First-principles data

TaB2 deposited on InAlAs2 (110) by DFT-r2SCAN -> interface energy 1.48 J/m²
FeAl6 (111) grown on La2O2S (0001) by r²SCAN+rVV10 -> shortest distance across 1.81 Å, interface dipole 1.94 eV
HfTiRh6In4 (Amm2) by DFT-PBEsol -> density of states within about 0.4 eV of the Fermi level 0.477 states/eV per atom
AsP2BrO8 (C2/m, #12) by DFT-r2SCAN -> volume 14 Å³ per atom
tetragonal yttrium dicarbide (I4/mmm, #139), -1% biaxial strain parallel to (001) by DFT-r2SCAN -> lowest optical phonon at the zone centre (negative if imaginary) 345.5 cm⁻¹
K4HgBr6 (P4/mnc, #128) by r²SCAN+rVV10 -> field gradient Vzz (K) -0.68 ×10²¹ V/m², field gradient's asymmetry (K) 0.38, quadrupole coupling size (K) 0.997 MHz, highest NQR line (K) 0.511 MHz
Ta2MoWN2 (P4mm), 1 + 1 superlattice by DFT (LDA) (remark: doubtful: it includes the strain energy of another functional's geometry) -> formation energy -1.0 eV per atom
LaEuGa3O7 (Cmm2, #35) by DFT-r2SCAN -> electrons per atom (filled shells, La 5d) 1.0, band centre from the Fermi level (filled shells, La 5d) -6.33 eV, electrons per atom (filled shells, La 4f) 0.2, band centre from the Fermi level (filled shells, La 4f) -5.54 eV, electrons per atom (filled shells, Eu 5d) 0.8, band centre from the Fermi level (filled shells, Eu 5d) -6.07 eV
TiPoO4 (P21212) by r²SCANh -> formation energy -2.1 eV per atom
PbSe3 (P2_1/m, #11), hole-type charge carriers by HSE06 with spin–orbit coupling -> Seebeck coefficient at 900 K (doping 1e+18 per cm³) 115 μV/K, Seebeck coefficient at 900 K (doping 1e+19 per cm³) 227 μV/K, Seebeck coefficient at 900 K (doping 1e+20 per cm³) 269 μV/K, Seebeck coefficient at 900 K (doping 1e+21 per cm³) 102 μV/K
Li2MnB5O10 (P2_1/c, #14) by r²SCAN+U -> density 2.59 g/cm³, energy above competing phases 57 meV/atom
Ba4RhO (Cmcm, #63) by DFT-r2SCAN -> mean Bader basin volume (Ba) 41.4 Å³, mean Bader basin volume (Rh) 46.6 Å³, mean Bader basin volume (O) 18.9 Å³
TiNi2Pd (P4/mmm, #123) by DFT-r2SCAN -> mean Bader charge (Ti) 1.51 e, mean Bader charge (Ni) -0.35 e, mean Bader charge (Pd) -0.80 e
TlCoGaO4 (Imma, #74) by r²SCAN+U -> magnetic moment 0.0 μB per atom
Pr24Mg7Ir (P4/mmm, #123) by DFT-r2SCAN -> density 6.07 g/cm³, energy above competing phases 92 meV/atom, states at Fermi level 1.18 per eV per atom
BiSiTe3 (P-31m), Te vacancy by r²SCAN+rVV10 with HSE06 band edges (remark: further charges may be stable) -> zero phonon line (electron capture at charge +2) 0.84 eV, relaxation energy (electron capture at charge +2) 0.70 eV, mean phonon energy (electron capture at charge +2) 9 meV, lower bound on the Huang Rhys factor (electron capture at charge +2) 77.6, classical barrier to nonradiative capture (electron capture at charge +2) 0.01 eV